C7H7FO4 (P-1, #2)
functional: rVV10
cell volume V: 360.1 Å³
number of formula units Z: 2

V5Pd (F-43m)
functional: DFT-PBE
unit cell volume (24 atoms): 337.2 Å³
volume per atom: 14.05 Å³

Fe7 Mn3 Ni2 Pd2 (P4mm, #99)
functional: SevenNet-l3i5 (machine-learned potential)
conventional cell volume (Z = 1): 164.0 Å³

Mg3Pt2Au (P4/mmm)
functional: PET-OMat-S (machine-learned potential)
volume of the conventional unit cell: 99.17 Å³
number of atoms in the cell: 6

O4 Sn1 Ti1 (Pnc2, #30)
functional: PET-OMat-S (machine-learned potential)
cell volume: 138.2 Å³
number of atoms in the cell: 12

Co2 Ni1 (I4/mmm, #139)
functional: DFT-r2SCAN
cell volume: 64.20 Å³
number of atoms in the cell: 6

Bi1 Se3 Si1 (R-3, #148)
functional: r2SCAN+rVV10
volume of the unit cell (hexagonal axes, 30 atoms): 822.0 Å³
volume per atom: 27.40 Å³

Ti2GaC (R3m)
functional: PET-OMat-S (machine-learned potential)
conventional cell volume (hexagonal axes, 12 atoms): 166.3 Å³

lead(II) oxide (P4/nmm, #129)
functional: revPBE
remark: it relaxed far from the starting structure
cell volume V (Z = 2): 145.4 Å³
volume per atom: 36.35 Å³

Br1 P1 Sc2 (P4/mmm, #123)
functional: SevenNet-0 (machine-learned potential)
unit cell volume (4 atoms): 76.11 Å³
volume per atom: 19.03 Å³

As2 S4 Sr1 (P1, #1)
functional: DFT-HSE06
unit cell volume: 186.9 Å³
number of formula units Z: 1

BaFeP2O7 (P21/c)
functional: r2SCAN+U
unit cell volume (Z = 4): 605.4 Å³